Calculated properties

r2SCAN+rVV10 gives SnP2S6 (R3) (at 300 K) a median phonon mean free path for heat conduction of 76 nm, a median group speed of heat-conducting phonon modes of 2.8 km/s and a median relaxation time of heat-carrying phonons of 23 ps.

r2SCAN+rVV10 gives Ba5In4Te4S7 (Imm2) (calculated at 600 K) a median phonon mean free path for heat conduction of 8.6 nm, a median group speed of heat-conducting phonon modes of 1.5 km/s and a median relaxation time of heat-carrying phonons of 5.4 ps.

r2SCAN+U predicts that ZnCoO3 (C2/c) (calculated at 300 K) has a median phonon mean free path for heat conduction of 110 nm, a median group speed of heat-conducting phonon modes of 3.4 km/s and a median relaxation time of heat-carrying phonons of 27 ps.

r2SCAN predicts that Sr3Mo2N6 (Imm2) (at 300 K) has a median phonon mean free path for heat conduction of 33 nm, a median group speed of heat-conducting phonon modes of 3.3 km/s and a median relaxation time of heat-carrying phonons of 9.1 ps.